## Ba15FeP48 [P1]
r2SCAN+rVV10 results
compression modulus: 45 GPa

## Rb3Re4Te10Tl [R3]
r2SCAN+rVV10 results
theoretical E_g^dir: 1.24 eV

## GdLa3O [Pm-3m]
DFT-r2SCAN results
volume per atom: 28 Å³ per atom

## Ag5Zr3 [P4/mmm]
DFT-r2SCAN results
Zr 4d projected DOS at the Fermi level (states/eV per Zr atom): 0.81
Ag 4d projected DOS at the Fermi level (states/eV per Ag atom): 0.029

## Ca4Pd3Zn [I4/mcm]
DFT-r2SCAN results
Fermi-level density of states: 0.43 per eV per atom

## Mg3Ni5O8 [R-3m]
r2SCAN+U results
root-mean-square displacement of magnesium along the c axis at 298 K: 0.066 Å
rms thermal displacement of Mg atoms normal to the c axis at 298 K: 0.064 Å
root-mean-square displacement of nickel along the c axis at 298 K: 0.059 Å
rms thermal displacement of Ni atoms normal to the c axis at 298 K: 0.059 Å
root-mean-square displacement of oxygen along the c axis at 298 K: 0.065 Å
rms thermal displacement of O atoms normal to the c axis at 298 K: 0.065 Å

## BiCuO3 [Pnma]
DFT-r2SCAN results
electron polaron coupling constant α: 1.54
stabilisation energy of the electron polaron: 56 meV
polaron effective mass m*_p (electron): 2.2 m0
mean polar LO phonon energy: 36 meV

## Nb2Te6W [C2/m]
r2SCAN+rVV10 results
volume per atom: 27 Å³ per atom

## Ir5Sc [Cmmm]
DFT-r2SCAN results
real part of the relative permittivity at 633 nm: -3.9
Im(ε) at 633 nm: 41

## melt-quenched amorphous germanium-selenium (13 at.% Ge and 87 at.% Se)
r2SCAN+rVV10 results
remark: a learned potential made the glass
average Ge Born effective charge Z*: 2.33 e
average Se Born effective charge Z*: -0.35 e

## InSe(0001) [P63/mmc] on Ca4Bi2O(001)
r2SCAN+rVV10 with HSE06 band edges results
ΔE_v (InSe relative to Ca4Bi2O): -1.76 eV
ΔE_c (InSe relative to Ca4Bi2O): -1.56 eV

## In3Na3O8Ru [R-3m]
DFT-r2SCAN results
In 5s orbital occupancy per atom: 0.6
indium 5s band centre (filled states only, valence band top at zero): -6.20 eV
In 5p orbital occupancy per atom: 0.7
indium 5p band centre (filled states only, valence band top at zero): -4.73 eV
Ru 4d orbital occupancy per atom: 5.9
ruthenium 4d band centre (filled states only, valence band top at zero): -3.66 eV

## hexagonal C(0001) deposited on Ba2PbO4(001)
r2SCAN+rVV10 results
minimum interfacial distance: 3.06 Å
potential step due to the interface dipole: 0.414 eV

## Sc2TeO6 [P42/mnm], O vacancy, site 4f at 0.29 0.29 0, in the growth that favours it most
r2SCAN with HSE06 band edges results
remark: further charges may be stable
ΔH_f (E_F = E_VBM + E_g/2): 2.28 eV

## AgGaTe2(110) deposited on FeSi(110)
r2SCAN+rVV10 results
ideal work of separation: 1.76 J/m2
minimum interfacial distance: 2.38 Å
potential step due to the interface dipole: -0.820 eV

## Fe4SnC2Se [P-6m2]
DFT-r2SCAN results
enthalpy of formation: 0.3 eV/atom